Calculated properties

r2SCAN meta-GGA predicts that orthorhombic divanadium nitride (Pnnm, no. 58) has a lowest optical phonon frequency at Γ (imaginary shown as negative) of 201.1 1/cm.
DFT (PBEsol) gives Cu3Au-type PtCu3 (+2.4% biaxial strain in the (001) plane, other dimensions held) a lowest optical phonon frequency at Γ (imaginary shown as negative) of 127.0 1/cm.
PET-OMat-S (machine-learned potential) gives tetragonal Hg2GeSiAs4 (I-4, no. 82) (+1% uniaxial strain along [001]) a lowest optical phonon frequency at Γ (imaginary shown as negative) of 23.29 1/cm.
PET-OMat-S (machine-learned potential) gives Ni2Ge (P63/mmc) (+1% biaxial strain in the (11-20) plane, other dimensions held) a lowest optical phonon frequency at Γ (imaginary shown as negative) of 86.43 1/cm.